Calculated properties

crystal & space group & system & method & bulk modulus B [GPa] & experiment \\
\hline
ZrTa3 & Fm-3m & - & r2SCAN meta-GGA & 166 & - \\
MnFeSi & P-3m1 & - & r2SCAN meta-GGA & 136 & - \\
Au4 Ba3 Sr2 Zn2 & P$\bar{3}$m1 & - & r2SCAN+rVV10 & 31 & - \\
Bi1 Th1 & P6$_3$/mmc & - & optB86b-vdW & 70 & - \\
Ga2SbAs & I-42d & - & r2SCAN+rVV10 & 64 & - \\
rock-salt YbSe & Fm$\bar{3}$m & - & r2SCAN+D3 & 59 & bulk modulus = 61 GPa (298 K) \\
Ag1 Al4 Pd3 Y2 & P$\bar{4}$m2 & - & r2SCAN meta-GGA & 109 & - \\
Ga4 Te3 & Pnnm & - & r2SCAN+rVV10 & 35 & - \\
O4 Pt1 Sn1 & P2/m & no spin & r2SCAN meta-GGA & 214 & - \\
NASICON CuTi$_2$(PO$_4$)$_3$ & - & - & r2SCAN meta-GGA & 131 & - \\
Co1 Ni6 Zr1 & P4/mmm & - & EAM (force field) & 163 & - \\
Ba4 Si5 Zn3 & P$\bar{6}$m2 & - & r2SCAN meta-GGA & 47 & - \\
Al1 As4 Cu1 Ge2 & I$\bar{4}$ & - & r2SCAN meta-GGA & 74 & - \\
Mg31TlGe16 & I-43m & - & r2SCAN meta-GGA & 55 & - \\
Ge2 Pd1 Sc2 & P4/mbm & - & r2SCAN meta-GGA & 114 & - \\
B1 Rb1 Se3 & P2$_1$/c & - & r2SCAN+rVV10 & 19 & - \\
Br1 P1 Te1 & P3m1 & - & PET-OMat-S+D3(BJ) (machine-learned potential) & 32 & - \\
Au1 In3 Y1 & I4mm & - & r2SCAN meta-GGA & 71 & - \\
Ga8 Ho3 Ir3 & Immm & - & r2SCAN meta-GGA & 113 & - \\
I1 Li1 & P6$_3$mc & - & r2SCAN+rVV10 & 17 & I1 Li1 (Fm-3m): bulk modulus = 17.1 GPa (ultrasonics) \\
C12H11CuIN3O & P-1 & - & r2SCAN+rVV10 & 12 & - \\
Sr2Rh4ZnGa3 & P-4m2 & - & r2SCAN meta-GGA & 104 & - \\
La2Pd4Ge3As & P-4m2 & - & r2SCAN meta-GGA & 115 & - \\
Ag1 Rh1 Se2 & P6$_3$/mmc & - & r2SCAN meta-GGA & 81 & - \\